First-principles data

- orthorhombic Ti5Sr2O12 (Amm2): r²SCAN electronic part of the relative permittivity (εel) 5.50, frequency of the lowest Γ-point optical mode 32 cm-1, maximum zone-center phonon frequency with LO-TO splitting 853 cm-1, lowest polar phonon frequency 90 cm-1, static birefringence 3.83
- hexagonal SnCuSm3S7 (P63): r²SCAN electronic part of the relative permittivity (εel) 7.08, ε_ion 7.90, n 2.66, optical anisotropy Δn 0.041, normal-incidence reflectivity from ε∞ 0.206, electronic polarizability αe 42.6 Å³ per formula unit
- monoclinic CoLa2GeO6 (P21/c): HSE electronic part of the relative permittivity (εel) 4.43, n 2.10, optical anisotropy Δn 0.027, normal-incidence reflectivity from ε∞ 0.127, electronic polarizability αe 15.3 Å³ per formula unit
- orthorhombic WCs2Se4 (Pnma): HSE electronic part of the relative permittivity (εel) 4.31, n 2.08, optical anisotropy Δn 0.054, normal-incidence reflectivity from ε∞ 0.122, electronic polarizability αe 31.6 Å³ per formula unit
- monoclinic Ti6Sr2O11N2 (Cm): r²SCAN electronic part of the relative permittivity (εel) 5.48, ε_ion 28.5, n 2.34, optical anisotropy Δn 0.152, normal-incidence reflectivity from ε∞ 0.161, electronic polarizability αe 37.5 Å³ per formula unit
- orthorhombic potassium silver trifluoride (KAgF3) (Pnma): HSE electronic part of the relative permittivity (εel) 3.23, n 1.80, optical anisotropy Δn 0.233, normal-incidence reflectivity from ε∞ 0.081, electronic polarizability αe 8.18 Å³ per formula unit
- CaLa4Cu6S10 (P-1): r²SCAN electronic part of the relative permittivity (εel) 8.04, ε_ion 9.68, n 2.84, optical anisotropy Δn 0.119, normal-incidence reflectivity from ε∞ 0.229, electronic polarizability αe 69.9 Å³ per formula unit
- Sr3Fe2O5Br2 (I4/mmm): HSE electronic part of the relative permittivity (εel) 4.23, n 2.06, optical anisotropy Δn 0.071, normal-incidence reflectivity from ε∞ 0.119, electronic polarizability αe 24.5 Å³ per formula unit
- monoclinic VSrSiO5 (C2/c): r²SCAN+U and HSE06 (remark: has imaginary modes) electronic part of the relative permittivity (εel) 4.17, n 2.04, optical anisotropy Δn 0.350, normal-incidence reflectivity from ε∞ 0.117, electronic polarizability αe 11.7 Å³ per formula unit, largest ωLO among the polar modes 997 cm-1
- orthorhombic zinc selenite (ZnSeO3) (Pbca): r²SCAN electronic part of the relative permittivity (εel) 3.50, ε_ion 5.50, n 1.87, optical anisotropy Δn 0.174, normal-incidence reflectivity from ε∞ 0.092, electronic polarizability αe 7.32 Å³ per formula unit
- rhombohedral CaSrSeS (R3m): HSE electronic part of the relative permittivity (εel) 4.61, n 2.15, optical anisotropy Δn 0.001, normal-incidence reflectivity from ε∞ 0.133, electronic polarizability αe 13.8 Å³ per formula unit
- rhombohedral BeZnTe2 (R3m): r²SCAN and r²SCAN+rVV10 electronic part of the relative permittivity (εel) 7.34, ε_ion 1.95, n 2.71, optical anisotropy Δn 0.024, normal-incidence reflectivity from ε∞ 0.212, electronic polarizability αe 16.4 Å³ per formula unit
- monoclinic GaNiLa2O6 (P21/c): HSE electronic part of the relative permittivity (εel) 5.53, n 2.35, optical anisotropy Δn 0.249, normal-incidence reflectivity from ε∞ 0.163, electronic polarizability αe 16.8 Å³ per formula unit
- BaCaVF6 (P-31c): HSE electronic part of the relative permittivity (εel) 2.07, n 1.44, optical anisotropy Δn 0.017, normal-incidence reflectivity from ε∞ 0.032, electronic polarizability αe 9.82 Å³ per formula unit
- monoclinic SiSe2O6 (P21/c): r²SCAN electronic part of the relative permittivity (εel) 3.26, ε_ion 3.82, n 1.80, optical anisotropy Δn 0.114, normal-incidence reflectivity from ε∞ 0.082, electronic polarizability αe 12.1 Å³ per formula unit
- rhombohedral Sn2CaLi2Te4 (R3m): r²SCANh electronic part of the relative permittivity (εel) 11.53, frequency of the lowest Γ-point optical mode 14 cm-1, maximum zone-center phonon frequency with LO-TO splitting 340 cm-1